First-principles data

## Ba2CaAsO6 (space group Fm-3m)
DFT-r2SCAN results
plasma energy ħω_p: 1.60 eV
v_F,rms: 1.58 ×10⁵ m/s
ρλ: 32.7 ×10⁻¹⁶ Ω m²
spin polarization P of the electric current: -100 %

## Hg2GaBr (space group P21/m)
r²SCAN+rVV10 results
plasma energy ħω_p: 3.14 eV
v_F,rms: 8.97 ×10⁵ m/s
ρλ: 47.6 ×10⁻¹⁶ Ω m²
lowest plasma frequency ω_p: 1.71 eV
largest principal value of ω_p: 3.79 eV
ρλ along the most favorable axis: 35.0 ×10⁻¹⁶ Ω m²

## ordered ZnGa1.5Al0.5 (space group P2_1/m)
DFT-r2SCAN results
plasma energy ħω_p: 5.24 eV
v_F,rms: 9.16 ×10⁵ m/s
ρλ: 17.7 ×10⁻¹⁶ Ω m²
lowest plasma frequency ω_p: 3.53 eV
largest principal value of ω_p: 6.02 eV
ρλ along the most favorable axis: 13.3 ×10⁻¹⁶ Ω m²

## Y3Al4 (space group Cmcm)
DFT-r2SCAN results
plasma energy ħω_p: 2.52 eV
v_F,rms: 2.88 ×10⁵ m/s
ρλ: 23.7 ×10⁻¹⁶ Ω m²
lowest plasma frequency ω_p: 1.99 eV
largest principal value of ω_p: 3.03 eV
ρλ along the most favorable axis: 17.2 ×10⁻¹⁶ Ω m²